compound	space group	theory	volume-specific absorption cross-section σ$_{abs}$/V of a small sphere in H₂O (400–700 nm) [μm²/μm³]	volume-specific absorption cross-section σ$_{abs}$/V of a small sphere in H₂O (700–1350 nm) [μm²/μm³]
Sn$_4$RhY$_2$	Amm2	r²SCAN	14	6.3
SnErGe	Cmcm	r²SCAN	15	5.4
Ga$_3$MgBa$_2$Ge$_4$	P-4m2	r²SCAN	11	5.8
Sn$_2$ZnPdBa	P4/nmm	r²SCAN	21	7.0
Hf5Bi	Cmmm	r²SCAN	13	5.0
CuAuSb4	P21/c	r²SCAN	9.6	3.1
PtMgAs	F-43m	r²SCAN	23	11
TaMnRuIr	F-43m	r²SCAN	6.8	4.0
Pd$_5$SbSe$_2$	I4/mmm	r2SCAN+rVV10	19	5.7
PtIr$_3$Mg$_2$Ge$_4$	P-4m2	r²SCAN	17	6.0
Ga$_2$ZrHf	Amm2	r²SCAN	15	7.0
CuPS	Pnma	r²SCAN	5.9	1.7
TaS5	P21/m	r2SCAN+rVV10	10	5.0
Ru$_3$PrB$_2$	P6/mmm	r²SCAN	15	5.2
Bi$_3$Au$_2$	C2/c	r2SCAN+rVV10	13	2.3
LaIn2Al	P4/mmm	r²SCAN	14	3.3
AuNiBa$_2$As$_2$	P-6m2	r2SCAN+rVV10	19	7.4
BiSn$_3$Ta$_{12}$	Pmmm	r²SCAN	11	4.2
Pd3B	Pnma	r²SCAN	18	4.5
Au3GeBi2	Imm2	r²SCAN	10	2.6
Ga$_4$Pd$_3$Sr$_2$Ge	P-4m2	r²SCAN	26	4.5
Al$_2$Au$_7$Ag	I4/mmm	r²SCAN	23	1.4
In$_{12}$ScY$_3$	P4/mmm	r²SCAN	13	3.5
Zn$_2$Pt$_3$Zr	P-3m1	r²SCAN	19	4.6
Al$_3$Ga$_2$Mg	C2/m	r²SCAN	3.4	1.1
Pd3BiAs	Immm	r²SCAN	18	4.5
Ir$_3$Ni$_3$Mn$_2$	Pmmm	r²SCAN	8.9	3.3
BiIn$_2$Pd$_8$	C2/m	r²SCAN	21	5.4
Bi$_2$Mg$_5$	C2/c	r2SCAN+rVV10	11	3.7
AlAu$_4$Sc$_5$	P4/mmm	r²SCAN	23	8.4
Ga$_5$AuMg$_6$	Cmmm	r²SCAN	14	0.56
MoAl12	Im-3	r²SCAN	7.0	2.3